{"compound": "Sc4BiP2", "space_group": "Cmcm", "method": "r²SCAN", "unscreened free-electron (Drude) plasma energy [eV]": 2.29, "unscreened plasma energy (minimum over polarisation directions) [eV]": 1.24, "lowest volume plasmon energy Ep [eV]": 16.21, "αs (opaque sample) [%]": 58, "visible light transmittance of a 10 nm film [%]": 31, "energy width ΔE of the hyperbolic window [eV]": 0.00}
{"compound": "Ni₅AlSe₈", "space_group": "F4̄3m", "method": "r²SCAN", "d ln M/d ln V": 1.94, "bulk modulus (K) [GPa]": 82.0}
{"compound": "Ba2Ni2Au", "space_group": "Immm", "method": "r²SCAN", "avg. Bader vol. (Ba) [Å^3]": 26.8, "avg. Bader vol. (Ni) [Å^3]": 20.3, "avg. Bader vol. (Au) [Å^3]": 28.1}
{"compound": "LuAl₃Te₆", "space_group": "P3̄1c", "method": "HSE", "calculated bandgap energy [eV]": 2.39}
{"compound": "Fr₂LiCeCl₆", "space_group": "Fm3̄m", "method": "r²SCAN+U", "main component Vzz of the EFG tensor at Fr [×10²¹ V/m²]": 0.00, "main component Vzz of the EFG tensor at Li [×10²¹ V/m²]": 0.00, "main component Vzz of the EFG tensor at Ce [×10²¹ V/m²]": 0.00, "main component Vzz of the EFG tensor at Cl [×10²¹ V/m²]": 3.26, "electric field gradient asymmetry η at the chlorine nucleus": 0.00, "Cl quadrupolar coupling constant CQ (absolute value) [MHz]": 6.43}
{"compound": "RbNaO", "space_group": "P4/nmm", "system": "(100) surface, 8.1 Å film", "method": "HLE17", "surface electron affinity χ [eV]": 1.19}
{"compound": "TiO2", "space_group": "I41/amd", "system": "Si migration by the interstitial mechanism, anatase, charge +4", "method": "HSE", "migration barrier in all three dimensions [eV]": 1.79}
{"compound": "Ag₅Pd₃Al", "space_group": "Imm2", "system": "-1.2% (010) biaxial strain", "method": "GGA-PBEsol", "density of states N(E) averaged over approximately EF ± 0.2 eV [states/eV per atom]": 0.293, "E_strained − E_unstrained [meV atom⁻¹]": 2.964, "average in-plane stress (tensile positive) [GPa]": -2.330}
{"compound": "C₈H₆Cl₃NO", "space_group": "Pc", "method": "r²SCAN+rVV10", "modulus of rigidity [GPa]": 6.9, "Young's modulus [GPa]": 18.0, "Poisson's ratio σ": 0.29, "density ρ [g/cc]": 1.81, "bulk modulus (K) [GPa]": 13.7, "universal anisotropy": 3.1}
{"compound": "VRu₃", "space_group": "P6₃/mmc", "method": "LDA", "atomic volume [Å3/atom]": 13.0}
{"compound": "La3Ag9Au2", "space_group": "Immm", "method": "r²SCAN", "La 5d PDOS at EF (states/eV/La atom)": 1.08, "La 4f PDOS at EF (states/eV/La atom)": 0.14, "Ag 4d PDOS at EF (states/eV/Ag atom)": 0.041, "Au 5d PDOS at EF (states/eV/Au atom)": 0.061}
{"compound": "Ba₂AuO₄", "space_group": "I4/mmm", "method": "r²SCAN+D4", "density of states N(E) averaged over approximately EF ± 0.2 eV [states/eV per atom]": 0.075}
{"compound": "VPd₅As", "space_group": "P4/mmm", "method": "LDA", "magnetization M [Bohr magnetons per atom]": 0.24}
{"compound": "SrNa2SiTe4", "space_group": "I-42m", "method": "PET-OMat-S (machine-learned potential)", "atomic volume [Å3/atom]": 34.9}
{"compound": "a-Ge–Si–Sb–Te–S (32 at.% Ge, 20 at.% Si, 5 at.% Sb, 31 at.% Te and 12 at.% S)", "method": "a learned potential", "density ρ [g/cc]": 4.393, "number of atoms per unit volume [atoms/nm³]": 33.781, "mean coordination number ⟨r⟩": 3.142}
{"compound": "MnIrCuGa", "space_group": "F4̄3m", "method": "r²SCAN", "wavelength of the reflectance dip [nm]": 410, "dip reflectance [%]": 44}